Simulation summary

MnCoSi₂ in P2₁, monoclinic (double counting: fixed, bands: pbesol, kelvin: 600) was studied in PBEsol+DMFT at 600 K with a fixed double counting, paramagnetic, where its DMFT bandgap Eg in the PM phase equals 0.0 eV, its DMFT mass enhancement 1/Z equals 1.61, its DMFT Sommerfeld coefficient per mole of formula units equals 11.1 mJ/(mol K²), its max. long-lived local moment mz (DMFT, PM phase) equals 0.60 Bohr magnetons and its largest instantaneous local magnetic moment along one axis from DMFT equals 1.92 Bohr magnetons.

Within PBEsol+DMFT, S substituting for O (next to 2 Fe and 2 Ti) in FeTi2O5 in P-1 (1 in 20) is found to have a largest long-lived d-shell local moment in the paramagnetic state of 3.809 Bohr magnetons and a largest instantaneous d-electron local moment of 3.841 Bohr magnetons.

Mg₂Ni₃Ir in P6₃/mmc, hexagonal was studied in r²SCAN, where its density of states at the Fermi energy including spin-orbit interaction equals 0.50 per eV per atom and its atomisation energy per atom including spin-orbit effects equals 4.18 eV/atom.

largely disordered HfLa on amorphous ZrO2 was studied in r²SCAN (remark: a learned potential made the glass), where its separated-electrode WF equals 2.983 eV and its rigid work of separation equals 4.446 J/m^2.